Q: What does DFT-r2SCAN give for Ag₂AlGaS₄ [#5]?
A: The volume of the conventional unit cell (16 atoms) is 341.2 Å³ and the volume per atom is 21.32 Å³.

Q: What does r2SCAN+SOC give for YZn₅ [#216]?
A: The cell volume V is 406.6 Å³ and the number of atoms in the cell is 24.

Q: What does DFT-PBE give for PdPt₂Te₃ [#36]?
A: The unit cell volume (Z = 4) is 531.3 Å³.

Q: What does r2SCAN+rVV10 give for C₃₀H₂₀Cl₂ [#2]?
A: The unit cell volume is 525.2 Å³, the number of formula units Z is 1 and the volume per atom is 10.10 Å³.

Task: estimate the PBE+D3(BJ) result for MoReS₂Te₂ [#187].
Answer: volume of the unit cell 118.6 Å³ and number of atoms in the cell 6

Task: estimate the DFT-HSE06 result for Mg2Zn3SSe4 [R3m].
Answer: volume of the unit cell (hexagonal axes, 30 atoms) 709.1 Å³

Task: estimate the DFT-HSE06 result for Ti₂VMo₂ [#166].
Answer: cell volume (hexagonal axes) 229.5 Å³ and number of formula units Z 3

Task: estimate the r2SCAN+D3(BJ) result for In₄S₂Se₃Te [#6].
Answer: unit cell volume 266.1 Å³ and number of atoms in the cell 10

Q: What does MACE-MPA-0+D3(BJ) (machine-learned potential) give for Bi₂Te₃ [#12]?
A: The cell volume (10 atoms) is 338.8 Å³.

Task: estimate the DFT-r2SCAN result for ScSi₂ [#191].
Answer: volume of the unit cell (Z = 1) 50.37 Å³ and volume per atom 16.79 Å³

Q: What does DFT-HSE06 give for Co₂MoSi₃ [#115]?
A: The cell volume is 78.92 Å³, the number of atoms in the cell is 6 and the volume per atom is 13.15 Å³.

Q: What does DFT-r2SCAN give for PbCd₂HgSe₄ [#42]?
A: The cell volume is 1012 Å³ and the number of formula units Z is 4.